Computed values

Crystal & Symmetry & Method & Result \\
\hline
InSeBr & P6$_{3}$mc & LDA & cell volume (6 atoms) 159.3 Å³; volume per atom 26.55 Å³ \\
Li$_{6}$VBr$_{2}$Cl$_{6}$ & Fm$\bar{3}$m & r²SCAN & unit cell volume 1132 Å³; number of formula units Z 4 \\
ZrCdZn & P6$_{3}$/mmc & GGA-PBEsol & unit-cell volume (Z = 2) 110.8 Å³ \\
Ta$_{2}$NbRuN$_{4}$ & Pmm2 & GGA-PBEsol & unit cell volume 83.96 Å³; number of formula units Z 1 \\
ilmenite-type MgSnO$_{3}$ & R$\bar{3}$ & r²SCAN & unit-cell volume (hexagonal axes) 338.4 Å³; number of atoms in the cell 30 \\
InAg$_{3}$O$_{2}$ & Pmma & GGA-PBE & unit cell volume (12 atoms) 239.9 Å³ \\
L21 CrNi$_{2}$Al & - & PET-OMat-S (machine-learned potential) & cell volume 192.5 Å³; number of atoms in the cell 16 \\
Cr$_{4}$CoAlB$_{4}$ & Pmm2 & r²SCAN & conventional cell volume 90.50 Å³; number of atoms in the cell 10; volume per atom 9.050 Å³ \\
MgHgZn$_{3}$Se$_{5}$ & Imm2 & WC & unit cell volume 486.5 Å³; number of formula units Z 2 \\
Mg(IO$_{3}$)Cl & Cmce & r2SCAN+rVV10 & cell volume V (48 atoms) 729.6 Å³ \\
GdHBr$_{2}$ & P6$_{3}$/mmc & r2SCAN+rVV10 & volume of the conventional unit cell (8 atoms) 180.6 Å³ \\
Zr3NbAl2C2 & P3m1 & PET-OMat-S (machine-learned potential) & unit cell volume 133.5 Å³; number of formula units Z 1; volume per atom 16.68 Å³ \\